Simulation summary

## HgRuCl6 in C2/m
r2SCAN+rVV10 shifted to the HSE06 gap results
refractive index at long wavelengths: 2.24
electronic permittivity: 5.02
refractive index at 589 nm: 2.48
birefringence at long wavelengths: 0.252
birefringence at 589 nm: 0.401
onset of direct absorption at 1 per μm: 2.21 eV